Simulation summary

r2SCAN+rVV10 gives O1 S2 Sn1 Th1 (P4/nmm) a unit cell volume (10 atoms) of 207.2 Å³.
MACE-MPA-0 (machine-learned potential) predicts that C2 La1 Ni1 (Amm2) has a unit cell volume of 111.3 Å³ and a number of formula units Z of 2.
r2SCAN+rVV10 predicts that O3 Pb1 Sn1 (C2/m) has a unit cell volume (Z = 4) of 304.1 Å³ and a volume per atom of 15.21 Å³.
hybrid DFT (HSE06) predicts that tetragonal ZnF2 has a unit cell volume (6 atoms) of 70.86 Å³.
r2SCAN+rVV10 gives H2 Mg2 O5 Si1 (P31m) a cell volume of 583.2 Å³, a number of atoms in the cell of 60 and a volume per atom of 9.720 Å³.
DFT (r2SCAN) predicts that Lu3 Nb1 O7 (C222_1) has a volume of the conventional unit cell of 560.6 Å³ and a number of formula units Z of 4.
WC predicts that Ge1 Si8 Sn1 (Imm2) has a unit-cell volume of 438.3 Å³, a number of formula units Z of 2 and a volume per atom of 21.91 Å³.
DFT (PBEsol) predicts that Pd1 Pt1 Si2 (P2_1/m) has a volume of the conventional unit cell of 117.8 Å³ and a number of atoms in the cell of 8.
DFT (r2SCAN) predicts that Cd1 Mg6 O7 (R-3m) has a unit cell volume (hexagonal axes, 42 atoms) of 412.9 Å³.
DFT (r2SCAN) gives In1 Sn1 Zr1 (Cmcm) a cell volume V (12 atoms) of 272.5 Å³.
DFT (r2SCAN) predicts that In1 Ir5 Ti4 (P4/mmm) has a unit cell volume (Z = 1) of 153.6 Å³ and a volume per atom of 15.36 Å³.
MACE-MPA-0 (machine-learned potential) gives Bi2 O6 U1 (P-3m1) a unit cell volume (9 atoms) of 128.6 Å³ and a volume per atom of 14.28 Å³.
DFT (PBE) gives bridgmanite (MgSiO3) (Pnma) a unit cell volume (20 atoms) of 167.6 Å³ and a volume per atom of 8.379 Å³.
revPBE predicts that yellow-phase CsSnI3 has a unit cell volume (Z = 4) of 1046 Å³ and a volume per atom of 52.31 Å³.
DFT (r2SCAN) predicts that C1 Si1 Ti2 (Pmc2_1) has a unit-cell volume of 94.52 Å³ and a number of formula units Z of 2.
PET-OMat-S+D3(BJ) (machine-learned potential) gives As1 Nb2 O10 Ta1 (Amm2) a cell volume V (28 atoms) of 454.4 Å³ and a volume per atom of 16.23 Å³.
r2SCAN+rVV10 gives AgGaTe2 (Pna21) a unit-cell volume of 482.9 Å³ and a number of formula units Z of 4.
PET-OMAD-S (machine-learned potential) gives In2 La1 Mg1 Pd4 (R-3m) a volume of the conventional unit cell (hexagonal axes) of 457.7 Å³, a number of formula units Z of 3 and a volume per atom of 19.07 Å³.
DFT (r2SCAN) gives Co1 Ru3 W1 (Cm) a unit-cell volume of 134.1 Å³ and a number of atoms in the cell of 10.
hybrid DFT (HSE06) predicts that Cl1 O7 Rb2 (Amm2) has a volume of the unit cell of 376.0 Å³ and a number of atoms in the cell of 20.
OFR2 gives Ag1 Ba1 C2 (P4/mmm) a unit cell volume of 75.14 Å³ and a number of formula units Z of 1.
r2SCAN0 gives MnAl7F24 (P-1) a cell volume (64 atoms) of 693.1 Å³.
HSE06+D3(BJ) gives S1 Se6 Te1 Zr4 (P3m1) a unit-cell volume (12 atoms) of 287.4 Å³.
r2SCAN+rVV10 gives AgHg2GaTe4 (Pmn21) a conventional cell volume of 518.1 Å³ and a number of atoms in the cell of 16.
DFT (r2SCAN) predicts that LuSCl (P21/c) has a unit cell volume (Z = 4) of 278.9 Å³.
PBE+D3(BJ) predicts that Bi1 Se1 (P2_1/c) has a unit cell volume (Z = 4) of 236.9 Å³ and a volume per atom of 29.62 Å³.
DFT (PBEsol) predicts that Cd2 Mg1 O5 Zn2 (Cm) has a unit cell volume of 268.7 Å³ and a number of formula units Z of 2.
PET-OMAD-S (machine-learned potential) predicts that cubic Ag2O (Pn-3m) has a cell volume V (Z = 2) of 104.5 Å³.
vdW-DF3-opt2 predicts that Cd1 Mg2 S2 Se1 (Imm2) has a unit-cell volume of 296.1 Å³ and a number of atoms in the cell of 12.
DFT (r2SCAN) gives Ag2 Ba1 Sn2 (I4/mmm) a cell volume V (Z = 2) of 270.4 Å³ and a volume per atom of 27.04 Å³.
r2SCAN+U gives MnReF6 (R-3) a unit cell volume (hexagonal axes) of 338.9 Å³ and a number of formula units Z of 3.
DFT (r2SCAN) gives Ag1 Br6 Na2 Tl1 (R3) a cell volume (hexagonal axes) of 888.5 Å³, a number of atoms in the cell of 30 and a volume per atom of 29.62 Å³.